Li9Fe5O14 in C2/m was studied in r²SCAN+U, where its unit cell volume equals 485.0 Å³ and its number of atoms in the cell equals 56.

Within HSE06, TaPd in P4/mmm is found to have a unit cell volume of 32.01 Å³ and a number of atoms in the cell of 2.

Hf3Fe8Ge in R3m was studied in r2SCAN, where its unit cell volume (hexagonal axes, Z = 3) equals 505.4 Å³.

Within PET-OMat-S (machine-learned potential), Nb11Mo in Cmmm is found to have a unit cell volume of 433.3 Å³ and a number of formula units Z of 2.

Within r²SCAN+rVV10, Sc2Se5O13 in P-1 is found to have a unit cell volume of 528.0 Å³ and a number of formula units Z of 2.

half-Heusler YPdSb in F-43m was studied in HSE06, where its unit cell volume (Z = 4) equals 282.0 Å³.

Within PBE, Pr5V2As6 in Pbam is found to have a unit cell volume of 658.3 Å³ and a number of atoms in the cell of 26.

Within rev-vdW-DF2, 2H-lead iodide in P-3m1 is found to have a unit cell volume (Z = 1) of 127.0 Å³.